Calculated properties

monoclinic Pu₂MgRb₂Se₆ (C2/m) / r2SCAN+rVV10 / band center ε_4p − E_VBM of occupied Se states -1.67 eV
monoclinic In₂ZnTeS₃ (P2/m) / r2SCAN+rVV10 / band center ε_5s − E_VBM of occupied Te states -10.39 eV / n(Te 5p) per atom summed over filled states 4.4 / band center ε_5p − E_VBM of occupied Te states -1.88 eV / n(S 3p) per atom summed over filled states 4.8 / band center ε_3p − E_VBM of occupied S states -2.88 eV
monoclinic Sc₂AcTl₃Se₆ (C2/m) / r2SCAN+rVV10 / band center ε_5f − E_VBM of occupied Ac states -2.65 eV / n(Se 4p) per atom summed over filled states 4.7 / band center ε_4p − E_VBM of occupied Se states -2.70 eV
monoclinic CaKGeCl₅ (C2/c) / r2SCAN+rVV10 / band center ε_3p − E_VBM of occupied Cl states -2.28 eV